{"compound": "MnPo", "space_group": "F-43m", "system": "temperature: 300", "method": "Boltzmann equation in r2SCAN+rVV10", "r2SCAN Boltzmann-equation mean phonon linewidth relative to frequency at 300 K [%]": 2.12, "relative coherence contribution to the lattice thermal conductivity at 300 K (BTE, r2SCAN) [%]": 1.28}